hybrid DFT (HSE06) predicts that P(Ge)-Ga(Si) in zinc-blende Si0.5Ge0.5 (ordered arrangement of the alloy atoms) has a spin magnetic moment in the 0 charge state of 0 μ_B.

hybrid DFT (HSE06) predicts that Mg on B's site next to a vacancy of B in h-BN [P63/mmc] (remark: Mg_B–v_B(-2) may not be converged; Mg_B–v_B can rearrange into a lower defect) has a spin magnetic moment in the -2 charge state of 0 μ_B.

hybrid DFT (HSE06) gives Ta(Hf)-Si(Hf) in ferroelectric orthorhombic HfO2 a spin magnetic moment in the +2 charge state of 1 μ_B, a spin magnetic moment in the +1 charge state of 0 μ_B, a spin magnetic moment in the -1 charge state of 0 μ_B and a spin magnetic moment in the -2 charge state of 1 μ_B.

hybrid DFT (HSE06) gives Si(Ga)-S(As) in zinc-blende GaAs a spin magnetic moment in the +2 charge state of 0 μ_B, a spin magnetic moment in the +1 charge state of 1 μ_B and a spin magnetic moment in the 0 charge state of 0 μ_B.

hybrid DFT (HSE06) predicts that H(i)-Mg(Ti) in rutile (TiO2) (remark: sensitive to the host's soft mode) has a spin magnetic moment in the -1 charge state of 0 μ_B.

hybrid DFT (HSE06) predicts that V(Al)-C(Al) in alpha-Al2O3 (remark: another spin is within 0.1 eV) has a spin magnetic moment in the +3 charge state of 5 μ_B, a spin magnetic moment in the +2 charge state of 4 μ_B, a spin magnetic moment in the +1 charge state of 1 μ_B and a spin magnetic moment in the 0 charge state of 2 μ_B.

hybrid DFT (HSE06) predicts that V(Al)-Be(Al) in w-AlN (remark: Be_Al–v_Al can rearrange into a lower defect; another spin is within 0.1 eV) has a spin magnetic moment in the 0 charge state of 0 μ_B, a spin magnetic moment in the -1 charge state of 1 μ_B and a spin magnetic moment in the -2 charge state of 0 μ_B.

hybrid DFT (HSE06) predicts that O(C)-O(C) in 4H-SiC [P63mc, No. 186] (remark: O_C–O_C(+4) may not be converged) has a spin magnetic moment in the +4 charge state of 0 μ_B.

hybrid DFT (HSE06) predicts that Ga(i)-Fe(Ga) in wurtzite GaN (remark: Fe_Ga–Ga_i(+1) has rearranged away from the named sites) has a spin magnetic moment in the +1 charge state of 3 μ_B.

hybrid DFT (HSE06) predicts that H(i)-H(i) in rutile GeO2 has a spin magnetic moment in the +2 charge state of 0 μ_B.

hybrid DFT (HSE06) predicts that W(Hf) in ordered Hf0.5Zr0.5O2 [Pc, No. 7] (ordered arrangement of the alloy atoms) (remark: some electrons of W_Hf(-3) may be the host's own) has a spin magnetic moment in the -3 charge state of 1 μ_B.

hybrid DFT (HSE06) gives F(i)-F(O) in monoclinic ZrO2 (remark: F_O–F_i(+2) can rearrange into a lower defect; F_O–F_i can rearrange into a lower defect) a spin magnetic moment in the +2 charge state of 2 μ_B.